At the r2SCAN+rVV10 level, Bi2AsSe (space group P2/c) shows a unit cell volume of 437.8 Å³ and a number of formula units Z of 4.
According to SCAN+rVV10, CsSrCO₃F (space group P6̄m2, no. 187) has a unit cell volume of 121.1 Å³ and a number of atoms in the cell of 7.
At the r2SCAN+U level, Sr₂OsMoO₆ (space group P2₁/c, no. 14) shows a unit cell volume of 253.8 Å³ and a number of atoms in the cell of 20.
At the MACE-MPA-0 (machine-learned potential) level, Fe (iron) (space group Fm3̄m, no. 225) shows a unit cell volume (4 atoms) of 41.18 Å³.
According to MACE-MPA-0 (machine-learned potential), ZnSc₂S₄ thiospinel has a unit cell volume of 1174 Å³, a number of atoms in the cell of 56 and a volume per atom of 20.97 Å³.
According to PBEsol, Y3GaO6 (space group R3) has a unit cell volume (hexagonal axes) of 388.0 Å³, a number of atoms in the cell of 30 and a volume per atom of 12.93 Å³.
According to PBE, AlCu (space group P4/mmm) has a unit cell volume of 26.93 Å³ and a number of formula units Z of 1.
According to r2SCAN, Sc₂HfInC (space group P4/mmm, no. 123) has a unit cell volume (5 atoms) of 92.30 Å³.
At the r2SCAN level, HfAg₃ (space group P4/nmm, no. 129) shows a unit cell volume (Z = 2) of 148.6 Å³ and a volume per atom of 18.57 Å³.
At the r2SCAN level, Cu₅Au₆Zn (space group Immm, no. 71) shows a unit cell volume (Z = 2) of 352.6 Å³.
According to r2SCAN, MnCu5As (space group P4/mmm) has a unit cell volume (Z = 1) of 95.68 Å³.
According to r2SCAN+U, LaTi3O6 (space group Cm) has a unit cell volume of 470.4 Å³ and a number of atoms in the cell of 40.
At the r2SCAN level, ScMnAu₄ (space group P4/mmm, no. 123) shows a unit cell volume of 105.6 Å³ and a number of atoms in the cell of 6.
At the PET-OMat-S+D3(BJ) (machine-learned potential) level, Mo3WS8 (space group Imm2) shows a unit cell volume of 420.6 Å³ and a number of atoms in the cell of 24.
According to r2SCAN, calcium-ferrite-type CaCo₂O₄ has a unit cell volume (28 atoms) of 260.1 Å³.
At the PBEsol level, PtPdTe₄ (space group C2/m, no. 12) shows a unit cell volume of 288.7 Å³ and a number of atoms in the cell of 12.